CoNi₂InB [P4/mmm]
functional: r2SCAN
ħω_p: 3.34 eV
rms electron group velocity at E_F: 3.55 ×10⁵ m/s
bulk resistivity × electron mean free path: 16.6 ×10⁻¹⁶ Ω m²
minimum plasma energy ħω_p: 2.56 eV
largest intraband plasma frequency: 3.67 eV
electrical resistivity times electron mean free path (ρ·λ) for transport along the best axis: 13.9 ×10⁻¹⁶ Ω m²

MgAg₈Al₂ [C2/m]
functional: r2SCAN
ħω_p: 6.94 eV
rms electron group velocity at E_F: 11.2 ×10⁵ m/s
bulk resistivity × electron mean free path: 12.0 ×10⁻¹⁶ Ω m²
minimum plasma energy ħω_p: 6.43 eV
largest intraband plasma frequency: 7.28 eV
electrical resistivity times electron mean free path (ρ·λ) for transport along the best axis: 10.9 ×10⁻¹⁶ Ω m²

Ca₄YSe₅ [I4/mmm]
functional: r²SCAN+rVV10
ħω_p: 2.59 eV
rms electron group velocity at E_F: 6.26 ×10⁵ m/s
bulk resistivity × electron mean free path: 48.7 ×10⁻¹⁶ Ω m²
minimum plasma energy ħω_p: 0.87 eV
largest intraband plasma frequency: 3.11 eV
electrical resistivity times electron mean free path (ρ·λ) for transport along the best axis: 34.3 ×10⁻¹⁶ Ω m²

Pt5RhSe12 [C2/m]
functional: r²SCAN+rVV10
ħω_p: 1.88 eV
rms electron group velocity at E_F: 3.77 ×10⁵ m/s
bulk resistivity × electron mean free path: 54.4 ×10⁻¹⁶ Ω m²
minimum plasma energy ħω_p: 1.33 eV
largest intraband plasma frequency: 2.11 eV
electrical resistivity times electron mean free path (ρ·λ) for transport along the best axis: 43.7 ×10⁻¹⁶ Ω m²